{"compound": "C₁₀H₂₄BrN₂NaO₅", "space_group": "C2, #5", "system": "conduction electrons", "method": "r2SCAN + SOC", "remark": "The electrons are so heavy that they may hop rather than move in bands, which the calculation assumes", "peak relaxation-time-normalized power factor at 300 K [×10¹⁰ W/(m K² s)]": 7.5, "peak relaxation-time-normalized power factor at 600 K [×10¹⁰ W/(m K² s)]": 7.7, "peak relaxation-time-normalized power factor at 900 K [×10¹⁰ W/(m K² s)]": 7.7}
{"compound": "AmSbO4", "space_group": "P21/c", "method": "HSE06 hybrid DFT", "calculated band-gap energy [eV]": 2.34}
{"compound": "Ca3Si2P4", "space_group": "P21/c", "method": "r2SCAN + SOC", "remark": "The undoped crystal's own electrons and holes change the coefficient by 10 μV/K or more up to 10¹⁸ per cm³ at 900 K, and the second set's often at heavier doping and lower temperature too. Those values hang on the gap, and on giving electrons and holes the same relaxation time. r2SCAN usually makes a gap too narrow. HSE06 gives these bands a gap of 1.52 eV", "ni at 600 K [cm^-3]": 1.3e+15, "ni at 900 K [cm^-3]": 1e+17}
{"compound": "BaCoOS", "space_group": "Cmcm", "method": "r2SCAN meta-GGA", "one-dimensional rms displacement of Ba atoms at 0 K [Å]": 0.038, "one-dimensional rms displacement of Co atoms at 0 K [Å]": 0.043, "one-dimensional rms displacement of O atoms at 0 K [Å]": 0.067, "one-dimensional rms displacement of S atoms at 0 K [Å]": 0.052}
{"compound": "In₃LaPt₃", "space_group": "P6₃/m, #176", "method": "r2SCAN meta-GGA", "density of states at the Fermi energy [per eV per atom]": 0.50}
{"compound": "Br₆PdRu", "space_group": "C2/m, #12", "method": "HSE06 hybrid DFT", "calculated band-gap energy [eV]": 1.46}
{"compound": "Ti3IrS8", "space_group": "R-3m", "method": "r2SCAN+rVV10", "ε′(633 nm)": 8.6, "dielectric loss factor ε″ at 633 nm wavelength": 6.6}
{"compound": "FeMn₃Pt₄", "space_group": "P2/m, #10", "method": "PBEsol+DMFT", "maximum PM-phase persistent d-shell moment [μB]": 3.844, "largest instantaneous d-shell moment m_inst [μB]": 3.964}
{"compound": "K₂Li₁₄O₁₄Pb₃", "space_group": "Immm, #71", "method": "r2SCAN meta-GGA", "mean vibrational wavenumber of the K sublattice [cm-1]": 91, "mean vibrational wavenumber of the Li sublattice [cm-1]": 443, "mean vibrational wavenumber of the Pb sublattice [cm-1]": 137, "mean vibrational wavenumber of the O sublattice [cm-1]": 373}
{"compound": "C₁₅H₈Cl₄N₂O", "space_group": "P1̄, #2", "method": "HSE06 hybrid DFT", "calculated band-gap energy [eV]": 3.30}
{"compound": "CaCuHoSe₃", "space_group": "Cmcm, #63", "method": "r2SCAN shifted to the HSE06 gap", "remark": "4f levels left out", "calculated absorption threshold measured from the band-gap energy [eV]": 0.71, "optical absorption edge at 10 μm⁻¹ (direct transitions only) [eV]": 3.51, "linear absorption coefficient (direct transitions, 589 nm) [per μm]": 0.00, "ideal solar cell efficiency for a 0.5 μm thick absorber with direct absorption only [%]": 10.6}
{"compound": "Ag₃AlSc₄", "space_group": "P4/mmm, #123", "method": "r2SCAN meta-GGA", "3d orbital population per Sc atom (occupied states)": 1.9, "centre of gravity of the occupied Sc 3d states with respect to the Fermi energy [eV]": -1.81, "4d orbital population per Ag atom (occupied states)": 9.7, "centre of gravity of the occupied Ag 4d states with respect to the Fermi energy [eV]": -5.41, "3p orbital population per Al atom (occupied states)": 2.6, "centre of gravity of the occupied Al 3p states with respect to the Fermi energy [eV]": -2.48}
{"compound": "O₁₁Se₂V₂", "space_group": "C2/c, #15", "method": "r2SCAN meta-GGA", "F_vib including zero-point energy at 50 K [meV per atom]": 79, "F_vib including zero-point energy at 100 K [meV per atom]": 78, "F_vib including zero-point energy at 200 K [meV per atom]": 69, "F_vib including zero-point energy at 298 K [meV per atom]": 53, "F_vib including zero-point energy at 600 K [meV per atom]": -28, "F_vib including zero-point energy at 1000 K [meV per atom]": -188}
{"compound": "As₂Ge₂Te₅", "space_group": "P3̄m1, #164", "method": "r2SCAN+rVV10", "softest optical mode frequency at q = 0 (negative if unstable) [cm-1]": -75.00}
{"compound": "Ti8C4O3", "space_group": "C2/m", "system": "Ge substituting for C (site 3 of 3), 1 in 8", "method": "N12", "near-Fermi-level density of states (DOS, window half-width ≈ 0.4 eV) [states/eV per atom]": 0.472}
{"compound": "GeO₅Pb₃", "space_group": "P2₁, #4", "system": "Ge vacancy defect, at the chemical potential limit most favorable to the defect", "method": "r2SCAN with HSE06 band edges", "E_form at the VBM (q = -4) [eV]": 9.89}